Co4 Ga2 Mg1 V1 [P4/mmm], at the lattice parameters of MgVRh₄Ga₂ / DFT (PBEsol) / mean nearest-neighbour distance: 2.565 Å / mean Co-site bond distance (CN = 14): 2.777 Å
Ba1 Hf2 O7 Zn2 [I4/mmm] / r2SCAN meta-GGA (remark: has imaginary modes) / most negative vibrational frequency of the lattice: -87 cm⁻¹ / frequency of the highest phonon mode: 809 cm⁻¹ / highest LO phonon frequency at Γ: 760 cm⁻¹
Al3 As1 In1 P1 Sb2 [Amm2] / r2SCAN meta-GGA (remark: without LO-TO splitting) / highest Γ-point phonon frequency: 381 cm⁻¹
MgGeTeO6 [P312], temperature: 300, grain: 20 / Boltzmann equation in r²SCAN / r2SCAN BTE lattice thermal conductivity at 300 K, averaged over x, y and z: 12.91 W/mK / lowest directional κ_L at 300 K (r2SCAN, phonon BTE): 7.02 W/mK / κ_ph anisotropy ratio (max/min, 300 K, r2SCAN-BTE): 2.26 / mean fractional phonon linewidth at T = 300 K from r²SCAN Boltzmann transport calculations: 1.20 % / ratio of coherence conductivity κ_c to total lattice thermal conductivity κ_L at 300 K (BTE with the r2SCAN functional): 1.92 % / r2SCAN orientationally averaged lattice thermal conductivity κ_lat for 20 nm grains at 300 K: 4.7 W/mK
barium hexafluoroarsenate [P-1] / r²SCAN+rVV10 / valence-band density-of-states effective mass: 22 mₑ / effective density of states in the valence band at 300 K: 2.7e+21 cm⁻³ / VB1–VB2 splitting: 0.00 eV
NbSe₂/SnSe₂ monolayer junction / r²SCAN+rVV10 with HSE06 band edges (remark: this method failed a lab check: a barrier's change between two contacts, against spectra) / Schottky barrier to the conduction band: 0.623 eV / Schottky barrier to the valence band: 0.812 eV
AuVS2 [P63/mmc] / r2SCAN meta-GGA / K/G: 1.68 / longitudinal wave velocity: 4.50 km s⁻¹ / shear sound velocity: 2.59 km s⁻¹ / average sound velocity: 2.88 km s⁻¹ / Debye temperature T_D: 332 K / κ_L,min: 0.81 W/mK
Ca1 Rh2 Si2 [I4/mmm] / r²SCAN+SOC (remark: The undoped crystal's own electrons and holes change the coefficient by 10 μV/K or more up to 10²¹ per cm³ at 300 K, up to 10²¹ at 600 K and up to 10²¹ at 900 K, and the second set's often at heavier doping and lower temperature too. Those values hang on the overlap, and on giving electrons and holes the same relaxation time. HSE06 gives these bands no gap) / 300 K conductivity-to-relaxation-time ratio (undoped): 430 ×10¹⁸ per Ω m s / 600 K conductivity-to-relaxation-time ratio (undoped): 430 ×10¹⁸ per Ω m s / 900 K conductivity-to-relaxation-time ratio (undoped): 430 ×10¹⁸ per Ω m s
BaDyCuTe3 [Cmcm], at 600 K / r²SCAN+rVV10 / intragranular κ_lat along the a axis (grain size 100 nm): 1.1 W/mK / intragrain lattice thermal conductivity along b for a grain size of 100 nm: 0.43 W/mK / lattice thermal conductivity along the c axis within a single 100 nm grain: 0.64 W/mK
C2 S2 Ti3 Zr1 [P3m1] / r2SCAN meta-GGA / average QTAIM atomic volume of Zr: 12.3 Å3 / average QTAIM atomic volume of Ti: 8.8 Å3 / average QTAIM atomic volume of C: 13.9 Å3 / average QTAIM atomic volume of S: 19.7 Å3
Gd2 O6 W1 [P2₁2₁2₁], calculated at 300 K / r2SCAN meta-GGA / median mean free path of heat-carrying phonons: 50 nm / median group velocity v_g of the heat carriers: 2.4 km s⁻¹ / median lifetime of heat-carrying phonons: 18 ps
Br6 Na2 Tc1 [P2₁/c] / r²SCAN+rVV10 / average technetium spin moment with its induced spin polarisation included: 3 Bohr magnetons
B4 Ba2 Rh5 [Fmmm] / r2SCAN meta-GGA / elastic stiffness constant C44: 66.1 GPa / elastic stiffness constant C55: 67.6 GPa / elastic stiffness constant C66: 69.4 GPa
half-Heusler HoPdBi, p-type transport / r²SCAN+SOC (remark: The undoped crystal's own electrons and holes change the coefficient by 10 μV/K or more up to 10¹⁹ per cm³ at 300 K, up to 10²⁰ at 600 K and up to 10²⁰ at 900 K, and the second set's often at heavier doping and lower temperature too. Those values, of which some even have their sign reversed, hang on the gap, and on giving electrons and holes the same relaxation time. In the DFT code and without spin-orbit coupling, HSE06 gives these bands a gap of 0.15 eV) / maximum S²σ/τ at 300 K: 3.2 ×10¹⁰ W/(m K² s) / maximum S²σ/τ at 600 K: 9.8 ×10¹⁰ W/(m K² s) / maximum S²σ/τ at 900 K: 18 ×10¹⁰ W/(m K² s)
Bi2 Cl1 In1 S4 [C2/m] / r²SCAN+rVV10 / distance to the convex hull: 0.0 meV atom⁻¹ / cohesion energy: 3.39 eV per atom / volumetric mass density: 6.23 g/cm3 / E_form (SOC): -0.636 eV per atom
Fe5 Li1 [P4/mmm] / PBEsol+SOC / calculated E_gap: 0.00 eV
Sb1 Te5 [P2/m] / r²SCAN, intrinsic part, bands filled at 300 K / σ_SH (r2SCAN): 303 ħ/e S/cm / unconventional spin Hall conductivity (r²SCAN, spin polarisation along the spin flow): 194 ħ/e S/cm
F1 Lu3 O4 [C2] / r2SCAN meta-GGA / modulus of elasticity in shear: 52.5 GPa / modulus of elasticity: 138 GPa
Ba2 Co1 O6 Ta1 [Immm] / r²SCAN+U shifted to the HSE06 gap / refractive index along the a axis at 589 nm: 2.52 / refractive index at 589 nm for light polarized along b: 2.47 / n_c(589 nm): 2.46
KAuCdS2 [P2/c], (010) surface, 5.3 Å film / vdW-DF-C09 / surface energy per unit area: 0.77 J m-2
magnesium tetraphosphide [P2₁/c], conduction-band electrons / r²SCAN+SOC (remark: The undoped crystal's own electrons and holes change the coefficient by 10 μV/K or more up to 10¹⁸ per cm³ at 900 K, and the second set's often at heavier doping and lower temperature too. Those values hang on the gap, and on giving electrons and holes the same relaxation time. r2SCAN usually makes a gap too narrow. HSE06 gives these bands a gap of 1.20 eV) / thermopower at 300 K for a doping level of 1e+18 cm⁻³: -474 μV/K / thermopower at 300 K for a doping level of 1e+19 cm⁻³: -280 μV/K / thermopower at 300 K for a doping level of 1e+20 cm⁻³: -117 μV/K / thermopower at 300 K for a doping level of 1e+21 cm⁻³: -24 μV/K
Co2 K3 O4 [C2/c] / r²SCAN+U / ΔE_f: -1.40 eV per atom
Cu1 Fe1 Rh14 [Amm2] / r2SCAN meta-GGA / minimum Fe–Rh interatomic distance: 2.64 Å / first-neighbor distance r(Rh–Rh): 2.65 Å / minimum Rh–Cu interatomic distance: 2.66 Å
Cr1 S3 Sc1 [R-3] / r²SCAN and HSE06 / largest ω_LO among the polar modes: 405 cm⁻¹